Computed values

## BiCl6KPb (space group P-31c, no. 163)
DFT-r2SCAN results
r2SCAN gap without the coupling: 3.76 eV